Simulation summary

r²SCAN+rVV10 run on Ba₄SiTe₂ in #122 finished: conventional cell volume = 1097 Å³, number of atoms in the cell = 28